## Rb₃TeO₃F₃ (space group R3, no. 146)
r2SCAN meta-GGA results
number of 2p electrons per oxygen atom in filled states: 5.1
DOS-weighted average of E − E_VBM over occupied O 2p states: -1.05 eV
number of 2p electrons per fluorine atom in filled states: 5.7
DOS-weighted average of E − E_VBM over occupied F 2p states: -3.80 eV

## BaNiSn (space group P21/c)
r2SCAN meta-GGA results
number of 5p electrons per tin atom in filled states: 3.5
EF-referenced center of mass of the occupied Sn 5p partial DOS: -2.07 eV

## Ba₈Cu₃In₄N₅ (space group Immm, no. 71)
r2SCAN+rVV10 results
number of 5p electrons per barium atom in filled states: 5.9
EF-referenced center of mass of the occupied Ba 5p partial DOS: -13.50 eV
number of 3d electrons per copper atom in filled states: 9.5
EF-referenced center of mass of the occupied Cu 3d partial DOS: -3.32 eV
number of 5s electrons per indium atom in filled states: 1.4
EF-referenced center of mass of the occupied In 5s partial DOS: -4.94 eV

## Hf₃Ti₄TaN₈ (space group R3̄m, no. 166)
r2SCAN meta-GGA results
number of 2p electrons per nitrogen atom in filled states: 4.2
EF-referenced center of mass of the occupied N 2p partial DOS: -5.82 eV